DFT results

Hf5Sn3N (space group P63/mcm) | r2SCAN | energy above the convex hull 0.0 meV atom⁻¹ | cohesive energy Ec 5.93 eV atom⁻¹ | electronic density of states at the Fermi level N(EF) 0.40 per eV per atom | bare Sommerfeld coefficient 8.55 mJ/(mol K²) | mass density 12.2 g cm⁻³ | formation enthalpy with spin-orbit coupling -0.780 eV atom⁻¹
hexagonal V-Ir-Ga compound V3Ir2Ga3 (space group P-62m, no. 189) | r2SCAN | energy above the convex hull 89 meV atom⁻¹ | cohesive energy Ec 5.01 eV atom⁻¹ | electronic density of states at the Fermi level N(EF) 0.59 per eV per atom | bare Sommerfeld coefficient 11.12 mJ/(mol K²) | mass density 10.61 g cm⁻³ | formation enthalpy with spin-orbit coupling -0.413 eV atom⁻¹
Rb2AgCuBr5 (space group Cmc21) | r2SCAN+U+rVV10 | energy above the convex hull 47 meV atom⁻¹ | electronic density of states at the Fermi level N(EF) 0.59 per eV per atom | bare Sommerfeld coefficient 12.60 mJ/(mol K²) | mass density 4.45 g cm⁻³
Ag4SF4 (space group C2/m) | r2SCAN | energy above the convex hull 65 meV atom⁻¹ | cohesive energy Ec 3.00 eV atom⁻¹ | electronic density of states at the Fermi level N(EF) 0.44 per eV per atom | bare Sommerfeld coefficient 9.36 mJ/(mol K²) | mass density 6.21 g cm⁻³
orthorhombic Y-Mn-Ni compound YMn3Ni2 (space group Cmmm, no. 65) | r2SCAN | energy above the convex hull 11 meV atom⁻¹ | cohesive energy Ec 4.09 eV atom⁻¹ | electronic density of states at the Fermi level N(EF) 0.62 per eV per atom | bare Sommerfeld coefficient 8.76 mJ/(mol K²) | mass density 6.56 g cm⁻³
monoclinic La-Rh-Au-Ga compound La2RhAuGa (space group P2_1/m, no. 11) | r2SCAN | energy above the convex hull 80 meV atom⁻¹ | cohesive energy Ec 4.72 eV atom⁻¹ | electronic density of states at the Fermi level N(EF) 0.75 per eV per atom | bare Sommerfeld coefficient 8.80 mJ/(mol K²) | mass density 8.93 g cm⁻³ | formation enthalpy with spin-orbit coupling -0.821 eV atom⁻¹
tetragonal Y-Ag-Au compound Y2AgAu (space group P4/mmm, no. 123) | r2SCAN | energy above the convex hull 13 meV atom⁻¹ | cohesive energy Ec 4.26 eV atom⁻¹ | electronic density of states at the Fermi level N(EF) 0.54 per eV per atom | bare Sommerfeld coefficient 5.12 mJ/(mol K²) | mass density 8.56 g cm⁻³ | formation enthalpy with spin-orbit coupling -0.644 eV atom⁻¹
hexagonal Ba-Sr-Ag-In compound Ba3Sr3AgIn2 (space group P-62m, no. 189) | r2SCAN | energy above the convex hull 99 meV atom⁻¹ | cohesive energy Ec 2.40 eV atom⁻¹ | electronic density of states at the Fermi level N(EF) 0.76 per eV per atom | bare Sommerfeld coefficient 16.20 mJ/(mol K²) | mass density 4.45 g cm⁻³
hexagonal yttrium zirconium iridium telluride (Y3Zr3IrTe2) (space group P-62m, no. 189) | r2SCAN | energy above the convex hull 70 meV atom⁻¹ | cohesive energy Ec 5.48 eV atom⁻¹ | electronic density of states at the Fermi level N(EF) 0.79 per eV per atom | bare Sommerfeld coefficient 16.65 mJ/(mol K²) | mass density 7.45 g cm⁻³ | formation enthalpy with spin-orbit coupling -0.910 eV atom⁻¹
tetragonal Zr-Mo compound Zr3Mo (space group P4/mmm, no. 123) | r2SCAN | energy above the convex hull 98 meV atom⁻¹ | cohesive energy Ec 5.63 eV atom⁻¹ | electronic density of states at the Fermi level N(EF) 1.42 per eV per atom | bare Sommerfeld coefficient 13.40 mJ/(mol K²) | mass density 7.33 g cm⁻³
hexagonal Sc-Mg-Al compound ScMgAl (space group P6_3/mmc, no. 194) | r2SCAN | energy above the convex hull 57 meV atom⁻¹ | cohesive energy Ec 3.37 eV atom⁻¹ | electronic density of states at the Fermi level N(EF) 0.70 per eV per atom | bare Sommerfeld coefficient 4.98 mJ/(mol K²) | mass density 2.60 g cm⁻³
tetragonal Hf-Pt-Al compound HfPt9Al2 (space group P4/mmm, no. 123) | r2SCAN | energy above the convex hull 3 meV atom⁻¹ | cohesive energy Ec 6.26 eV atom⁻¹ | electronic density of states at the Fermi level N(EF) 0.53 per eV per atom | bare Sommerfeld coefficient 15.1 mJ/(mol K²) | mass density 18.13 g cm⁻³ | formation enthalpy with spin-orbit coupling -0.848 eV atom⁻¹
orthorhombic Ta-Rh-Pd compound TaRhPd (space group Cmcm, no. 63) | r2SCAN | energy above the convex hull 9 meV atom⁻¹ | cohesive energy Ec 6.37 eV atom⁻¹ | electronic density of states at the Fermi level N(EF) 0.27 per eV per atom | bare Sommerfeld coefficient 1.95 mJ/(mol K²) | mass density 14.04 g cm⁻³ | formation enthalpy with spin-orbit coupling -0.538 eV atom⁻¹
Sc2Ir (space group Pnma) | r2SCAN | energy above the convex hull 25 meV atom⁻¹ | cohesive energy Ec 5.89 eV atom⁻¹ | electronic density of states at the Fermi level N(EF) 1.24 per eV per atom | bare Sommerfeld coefficient 8.79 mJ/(mol K²) | mass density 7.83 g cm⁻³ | formation enthalpy with spin-orbit coupling -0.827 eV atom⁻¹
tetragonal Ta-Mo-Ni compound Ta5Mo4Ni (space group P4/mmm, no. 123) | r2SCAN | energy above the convex hull 41 meV atom⁻¹ | cohesive energy Ec 6.87 eV atom⁻¹ | electronic density of states at the Fermi level N(EF) 0.67 per eV per atom | bare Sommerfeld coefficient 15.8 mJ/(mol K²) | mass density 13.79 g cm⁻³ | formation enthalpy with spin-orbit coupling -0.183 eV atom⁻¹
CuRuO4 (space group Pnc2) | r2SCAN+U | energy above the convex hull 54 meV atom⁻¹ | electronic density of states at the Fermi level N(EF) 0.37 per eV per atom | bare Sommerfeld coefficient 5.22 mJ/(mol K²) | mass density 6.25 g cm⁻³